AuCuBa₄As₂ [P4/mmm]
functional: rSCAN
unit cell volume: 251.2 Å³
number of formula units Z: 1
volume per atom: 31.40 Å³

ZnCu₄Ni₃ [P4mm]
functional: r2SCAN
volume of the conventional unit cell: 89.68 Å³
number of atoms in the cell: 8
volume per atom: 11.21 Å³